DFT results

NaRhGeO4 (Pnma) by r2SCAN => cell volume per atom 12.3 Å³/atom
tetragonal In$_{2}$AlPAs$_{2}$ (I-4m2, tetragonal) by SevenNet-0 (machine-learned potential) => Voigt–Reuss–Hill shear modulus 25.45 GPa, VRH Young's modulus 66.56 GPa, C$_{11}$ 96.46 GPa, C$_{12}$ 34.41 GPa, C$_{13}$ 43.97 GPa, C$_{33}$ 81.92 GPa
hexagonal Mg$_{5}$Be$_{2}$B$_{12}$ (P6/mmm, hexagonal) by PBE => cell volume per atom 9.4 Å³/atom
YThSbTe (P4/mmm) by r2SCAN, harmonic => lowest optical phonon frequency ω$_{opt}$(Γ) in r2SCAN (< 0 if imaginary) 42 cm^-1, maximum Γ-point phonon frequency ω$_{max}$ (r²SCAN, no non-analytic term correction) 165 cm^-1, lowest phonon frequency at cell-doubling wave vectors from r2SCAN (negative values denote imaginary modes) 28 cm^-1, r2SCAN most negative phonon frequency (0 if no imaginary modes) 0 cm^-1, highest phonon frequency calculated with r2SCAN 165 cm^-1, average phonon frequency (r2SCAN) 105 cm^-1
Li4FeSb2 (P4122), double counting: following, kelvin: 600 by PBEsol+DMFT at 600 K, paramagnetic => calculated paramagnetic-phase band gap from dynamical mean-field theory 0.2 eV, largest screened local moment along one axis from paramagnetic DMFT 3.8 μB, largest equal-time local moment ⟨m_z²⟩^(1/2) from dynamical mean-field theory (DMFT) 3.81 μB
cubic Sc$_{5}$Pt$_{8}$Al$_{3}$ (Pm-3m, cubic) by PBE => theoretical density 11.55 g/cm^3, energy relative to competing phases 27 meV per atom, E$_{coh}$ 5.82 eV per atom, DOS(E$_{F}$) 0.49 per eV per atom
zincblende boron monophosphide (F-43m, cubic), ε$_{biax}$ = +3% in the (001) plane by PBE => orientationally averaged electronic relative permittivity ε$_{r}$,∞ 9.253, orientationally averaged refractive index in the long-wavelength limit 3.042, optical birefringence (extraordinary minus ordinary) -0.112; vs measured: unstrained BP (F-43m): refractive index 3.1 (at 589 nm); unstrained BP (zinc-blende, F-43m): electronic permittivity 8.2
Li3Zn3PTe3 (Cmc21) by HSE06 => calculated band-gap energy 2.10 eV